First-principles data

crystal & space group & theory & R(450 nm) [%] & R(550 nm) [%] & R(633 nm) [%] & R(650 nm) [%] \\
\hline
orthorhombic InMg$_6$Sn$_5$ & Immm & DFT-r2SCAN & 73 & 77 & 67 & 67 \\
tetragonal InPd$_5$Si & P4/mmm & DFT-r2SCAN & 58 & 63 & 64 & 63 \\
tetragonal GeHfPt$_5$ & P4/mmm & DFT-r2SCAN & 65 & 59 & 60 & 60 \\
monoclinic MoV$_2$ & C2/m & DFT-r2SCAN & 55 & 60 & 60 & 60 \\
orthorhombic HoNiAl2 & Cmcm & DFT-r2SCAN & 52 & 53 & 56 & 57 \\
monoclinic Ba$_4$IrSe & C2/m & r2SCAN+rVV10 & 24 & 22 & 25 & 26 \\
orthorhombic SnZn$_2$Zr$_2$ & Cmmm & DFT-r2SCAN & 49 & 49 & 54 & 55 \\
tetragonal Ga$_5$Pt & I4/mcm & DFT-r2SCAN & 69 & 65 & 65 & 65 \\